Computed values

MnTiCu in P4/nmm by PET-OMat-S (machine-learned potential) => formation energy 0.00 eV per atom
Sn3Pt2S10 in C2/m, sheet, 1 layer by r2SCAN+D3(BJ) => mean distance to the nearest neighbour 2.466 Å, height between the outermost atoms 2.972 Å, lattice constant a 3.609 Å, lattice constant b 31.08 Å
C₇H₄NiO₂S₇ in C2/c, pressure: 4 GPa by HSE06+D3(BJ) => computed band gap 0.69 eV
α-sodium monouranate, electron carriers by r2SCAN with spin–orbit coupling (remark: The electrons are so heavy that they may hop rather than move in bands, which the calculation assumes) => Seebeck coefficient at 900 K (doping 1e+18 per cm³) -836 μV/K, Seebeck coefficient at 900 K (doping 1e+19 per cm³) -639 μV/K, Seebeck coefficient at 900 K (doping 1e+20 per cm³) -440 μV/K, Seebeck coefficient at 900 K (doping 1e+21 per cm³) -238 μV/K
barium metatantalate (BaTa₂O₆) in Pmma, (201) surface plane, terminated by half a layer of O over TaO by r²SCAN => surface energy 1.17 J/m²
Sc₆Ru₅Sn in Immm by r²SCAN => plasma frequency 3.75 eV, rms Fermi velocity 5.46 ×10⁵ m/s, resistivity times mean free path 20.2 ×10⁻¹⁶ Ω m², lowest plasma frequency 2.77 eV, highest plasma frequency 5.00 eV, resistivity times mean free path along best axis 12.2 ×10⁻¹⁶ Ω m²
Sr₃Al₃TaSi₂O₁₄ in P321, p-type conduction by HSE06 with spin–orbit coupling => Seebeck coefficient at 300 K (doping 1e+18 per cm³) 743 μV/K, Seebeck coefficient at 300 K (doping 1e+19 per cm³) 545 μV/K, Seebeck coefficient at 300 K (doping 1e+20 per cm³) 346 μV/K, Seebeck coefficient at 300 K (doping 1e+21 per cm³) 144 μV/K
Rb2SbBr5 in I4mm by r2SCAN with spin–orbit coupling => valence spin splitting 8 meV, valence spin splitting coefficient α 0.13 eV Å, conduction spin splitting 10 meV, conduction spin splitting coefficient α 0.16 eV Å